Simulation summary

## K6EuBr8 (No. 225)
r2SCAN+rVV10 results
density of states effective mass for electrons: 0.26 m₀
NC (300 K): 3.4e+18 per cm³
splitting between the lowest CB and the next like-spin CB: 0.63 eV
ΔE from CBM to opposite-spin CBM: 0.06 eV
effective hole mass for density of states calculations: 38 m₀
Nv at 300 K: 5.9e+21 per cm³

## GdSc3(BO3)4 (No. 2)
r2SCAN meta-GGA results
density of states effective mass for electrons: 1.5 m₀
NC (300 K): 4.7e+19 per cm³
splitting between the lowest CB and the next like-spin CB: 0.07 eV
ΔE from CBM to opposite-spin CBM: 0.03 eV
effective mass of a hole (m*h): 2.1 m₀
effective hole mass for density of states calculations: 2.5 m₀